Compound	Space group	Theory	Smallest vertical gap relative to the band gap Eg, both from DD-r2SCANH [eV]
CsBeVO4	F-43m	DD-r2SCANH with spin-orbit coupling	0.15